With HSE06 + spin-orbit coupling, we obtain for electrons in RbAu(SeO4)2 [C2/m] a thermopower at 900 K for a doping level of 1e+18 cm⁻³ of -769 uV/K, a thermopower at 900 K for a doping level of 1e+19 cm⁻³ of -570 uV/K, a thermopower at 900 K for a doping level of 1e+20 cm⁻³ of -371 uV/K and a thermopower at 900 K for a doping level of 1e+21 cm⁻³ of -166 uV/K.
With DFT-r2SCAN, we obtain for MgInAlO4 [#91] a powder d_eff of 0.00 pm/V and a maximum SHG coefficient d for parallel pump and harmonic polarizations of 0.00 pm/V.
With SCAN, we obtain for NaTlSe2 [#187] a mean atomic volume of 29 Å3/atom.
Calculations on Ti4AlGaO2 [#187] (m/n superlattice, m = 1, n = 1) with SevenNet-0 (machine-learned potential) yield a mean atomic volume of 13 Å3/atom.